First-principles data

With optB86b-vdW, we obtain for TiSiO4 (Pnc2, no. 30) a cell volume of 108.0 Å³ and a number of formula units Z of 2.
With DFT (PBE), we obtain for ordered MgS0.5Se0.5 (P-4m2, no. 115) a cell volume of 99.61 Å³ and a number of atoms in the cell of 4.